Crystal	Symmetry	System	Method	Remark	DD-RSH-CAM acceptor ionisation energy of the defect, measured from the valence band edge [eV]	Deepest defect level from the nearest band edge (DD-RSH-CAM) [eV]
tin telluride	Pnma	Na dopant on a Sn site	a hydrogen-like model (on r2SCAN+rVV10's band mass)	a hydrogen-like estimate	0.00	0.00